Calculated properties

Calculations on orthorhombic NaCuHfSe3 in Pnma, no. 62 with r2SCAN yield a volume of the unit cell of 534.2 Å³ and a number of formula units Z of 4.
Calculations on monoclinic Sc2Nb3C4 in C2/m, no. 12 with PET-OMAD-S (machine-learned potential) yield a volume of the unit cell (Z = 2) of 228.3 Å³ and a volume per atom of 12.68 Å³.